Simulation summary

Crystal  Symmetry  Functional  Result
Os1 Re1 Ta2  Fm$\bar{3}$m, No. 225  r²SCAN  density 19.12 g/cm³; cohesive energy 8.32 eV/atom; states at Fermi level 0.61 per eV per atom
Lu3Ir7B2  R-3m  GGA-PBE  density 16.78 g/cm³; energy above competing phases 24 meV/atom; cohesive energy 7.07 eV/atom; states at Fermi level 0.89 per eV per atom
YAgSe2  P-421m  HSE  calculated band gap 1.8 eV
Sn2Si  I41/amd  GGA-PBEsol  density of states within about 0.4 eV of the Fermi level 0.430 states/eV per atom; shear modulus (Hill average) 36.02 GPa; Young's modulus (Hill average) 91.43 GPa; elastic constant C11 122.0 GPa; elastic constant C12 40.40 GPa; elastic constant C13 41.76 GPa